Computed values

trigonal Cs2NaMnI6 in P-3m1
functional: HSE06 hybrid DFT
calculated band-gap energy: 0.0 eV

CaZnF4 in I41/a, holes
functional: HSE06 + SOC
remark: The holes are so heavy that they may hop rather than move in bands, which the calculation assumes
thermoelectric power (TEP) at 300 K with doping of 1e+18 per cubic centimetre: 780 uV/K
thermoelectric power (TEP) at 300 K with doping of 1e+19 per cubic centimetre: 582 uV/K
thermoelectric power (TEP) at 300 K with doping of 1e+20 per cubic centimetre: 387 uV/K
thermoelectric power (TEP) at 300 K with doping of 1e+21 per cubic centimetre: 207 uV/K

orthorhombic GaSnO(BO3) in Pnma, electrons
functional: HSE06 + SOC
thermoelectric power (TEP) at 600 K with doping of 1e+18 per cubic centimetre: -730 uV/K
thermoelectric power (TEP) at 600 K with doping of 1e+19 per cubic centimetre: -531 uV/K
thermoelectric power (TEP) at 600 K with doping of 1e+20 per cubic centimetre: -333 uV/K
thermoelectric power (TEP) at 600 K with doping of 1e+21 per cubic centimetre: -136 uV/K

cubic CuAu in Pm-3m
functional: r2SCAN meta-GGA
lightness (L*): 86
CIELAB a* (+ red, − green): 2
b* coordinate in CIELAB colour space: 13
C*ab: 13

La3GaO6 in Cmc21, Ga on La's site, site 8b at 0.19 0.39 0.04
functional: r2SCAN with HSE06 band edges
remark: further charges may be stable
zero-phonon transition energy for hole capture by the q = -2 defect: 3.76 eV
structural relaxation energy after a defect of charge -2 captures a hole: 1.34 eV
average phonon energy for hole capture in charge state -2: 45 meV
lower bound to the Huang-Rhys S factor for hole capture at a centre in charge state -2: 29.5
emission peak energy for radiative hole capture in charge state -2: 2.42 eV

trigonal W3VS6Se2 in P3m1
functional: r2SCAN meta-GGA
remark: doubtful: it includes the strain energy of another functional's geometry
heat of formation: -0.9 eV atom⁻¹

amorphous hafnium aluminum lanthanum zirconium oxide (Al/(Hf+Al+La+Zr) = 0.29, La/(Hf+Al+La+Zr) = 0.25, Zr/(Hf+Al+La+Zr) = 0.13)
functional: r2SCAN with HSE06's shift
remark: a learned potential made the glass
calculated Tauc-plot optical bandgap: 5.501 eV
optical constant n at 633 nm: 1.973

rhombohedral Ba4SrO5 in R-3m
functional: HSE06 hybrid DFT
calculated Eg (direct): 3.50 eV